At the r²SCAN level, the (110) surface plane of La4Mn3AlSi4B12 (#21) shows a surface energy γ of 1.53 J/m².
According to r²SCAN, the (0001) surface of Li2ZrN2 (P-3m1) has a surface energy γ of 0.54 J/m².
At the r²SCAN level, the (111) surface plane of Heusler Pd2ZrAl (top layer a half layer of Al, then Pd) shows a surface energy γ of 1.68 J/m².
At the r²SCAN level, the (11-26) surface plane of MgCu3 (#166) shows a surface energy γ of 1.41 J/m².
At the r2SCAN+SOC level, the (110) surface of MgPt2Al (P4/mmm) (4.1 Å film) (remark: doubtful: it includes the strain energy of another functional's geometry) shows a surface energy γ of 1.66 J/m².
According to r²SCAN, the (0001) surface plane of Fe9PtPd2 (#164) (d_slab = 19.1 Å) (remark: doubtful: it includes the strain energy of another functional's geometry) has a surface energy γ of 2.01 J/m².
According to r²SCAN, the (021) surface plane of Sr2VN3 (#15) (top layer Sr, then N, Sr (out of SrN), N (out of SrN), V, N and SrN) has a surface energy γ of 1.21 J/m².
At the r²SCAN level, the (010) surface plane of Pb2Cd2S3Te (#8) (d_slab = 10.2 Å) (remark: doubtful: the cells may differ in a second way, such as a distortion that only some of them made, so their differences needn't come from the stated change) shows a surface energy γ of 0.34 J/m².
According to r2SCAN+rVV10, the (21-30) surface plane of KSnAs (#186) has a surface energy γ of 0.61 J/m².
According to r²SCAN, the (30-1) surface plane of Zn3Be2S5 (#5) has a surface energy γ of 0.58 J/m².
According to HISS, the (110) surface plane of V3Au2 (#139) (d_slab = 8.6 Å) (remark: doubtful: it includes the strain energy of another functional's geometry) has a surface energy γ of 1.83 J/m².
According to r²SCAN, the (100) surface plane of Hf5NbIn2 (#139) (d_slab = 8.7 Å) has a surface energy γ of 1.70 J/m².
At the r²SCAN level, the (100) surface plane of CaAu5Zn (#119) (top layer 2 Au, then CaAuZn) shows a surface energy γ of 0.99 J/m².
According to r²SCAN, the (10-11) surface plane of Ca4ZnSe5 (#160) has a surface energy γ of 0.48 J/m².
At the r²SCAN level, the (11-1) surface plane of PbZrO4 (#13) shows a surface energy γ of 1.06 J/m².
At the r²SCAN level, the (110) surface plane of α-germanium (top layer Ge, then Ge) shows a surface energy γ of 1.21 J/m². Experiment gives Ge (Fd-3m) a surface energy of 1.06 J/m² ({111} implied).